Calculated properties

orthorhombic Zn2AsN3 (Cmc2_1) by r²SCAN => unit-cell volume 275.5 Å³, number of atoms in the cell 24, volume per atom 11.48 Å³
Mg2SiO4 (Fd-3m) by r²SCAN => volume of the conventional unit cell (Z = 8) 523.6 Å³, volume per atom 9.350 Å³
orthorhombic Ga2AlAs3 (Imm2) by LDA => volume of the unit cell (Z = 2) 267.0 Å³
tetragonal SrBr2 (P4_2/mnm) by r²SCAN => unit-cell volume (Z = 2) 236.1 Å³
tetragonal ZnGeMoO6 (P-42_1m) by HSE06 => unit-cell volume 254.7 Å³, number of formula units Z 2
triclinic Pd4Se4TeS3 (P1) by GGA-PBEsol => volume of the unit cell 250.6 Å³, number of formula units Z 1, volume per atom 20.88 Å³
tetragonal ScAu3Al2 (P4/mmm) by r²SCAN => unit cell volume 102.6 Å³, number of atoms in the cell 6
monoclinic Dy2Hg3 (P2_1/m) by r²SCAN => unit cell volume (Z = 2) 244.9 Å³, volume per atom 24.49 Å³